eulytite-type Bi4Ge3O12: theory against experiment

C44
- calculated, revPBE: 35.7 GPa
- calculated, revTPSS: 41 GPa
- calculated, vdW-DF3-opt2: 40.9 GPa
- calculated, rVV10: 38.6 GPa
- calculated, r²SCAN: 44 GPa
- calculated, RPBE: 34.7 GPa
- calculated, rev-vdW-DF2: 40.6 GPa
- calculated, HSE06: 43.1 GPa
- calculated, BEEF-vdW: 37.9 GPa
- calculated, BLYP: 35.9 GPa
- calculated, LDA: 43.9 GPa
- calculated, PBE0: 43.4 GPa
- calculated, GGA-PBEsol: 41.4 GPa
- calculated, GGA-PBE: 38.3 GPa
- lab: 43.6 GPa (single crystal, 298 K)

Lattice constant a
- calculated, B3LYP: 10.75 Å
- calculated, PBE0: 10.6 Å
- calculated, GGA-PBE: 10.7 Å
- calculated, HSE06: 10.6 Å
- calculated, RPBE: 10.91 Å
- calculated, r²SCAN+rVV10: 10.47 Å
- calculated, vdW-DF-cx: 10.49 Å
- calculated, GGA-PBEsol: 10.5 Å
- calculated, r²SCAN: 10.54 Å
- calculated, optB86b-vdW: 10.53 Å
- calculated, BLYP: 10.88 Å
- calculated, SCAN: 10.51 Å
- calculated, r²SCAN+D4: 10.49 Å
- calculated, LDA: 10.36 Å
- lab: 10.52 Å

Heat capacity at 300 K
- calculated, r²SCAN: 372.4 J/(K mol Bi4Ge3O12)
- lab: 374 J/(mol K) (heat capacity, eulytine, single crystal, 300 K)

Lattice thermal conductivity at 300 K
- calculated, Boltzmann equation in the hybrid HSE06, by the Boltzmann equation in HSE06: 2.16 W/(m K)
- calculated, Boltzmann equation in r²SCAN: 1.93 W/(m K)
- lab: 2.59 W/(m K) (thermal conductivity, eulytine, single crystal, 300 K)